Computed values

Calculations on Cd6CuLi3 (P2_1/m, no. 11) with r2SCAN+rVV10 yield a cell volume V of 356.2 Å³ and a number of formula units Z of 2. Calculations on Hf3Pd2Si4 (C2/m, no. 12) with DFT (r2SCAN) yield a cell volume V (18 atoms) of 291.6 Å³.